Crystal & Space group & Functional & Spontaneous polarisation [μC/cm²] \\
\hline
wurtzite MnO & - & r2SCAN+U, at 0 K, by one route & 79.1 \\
beta-CrO$_{2}$H & Pmn2$_{1}$, #31 & r2SCAN+rVV10, at 0 K, by one route & 16.4 \\
monoclinic NbOI$_{3}$ & C2, #5 & r2SCAN+rVV10, at 0 K, by one route & 16.4 \\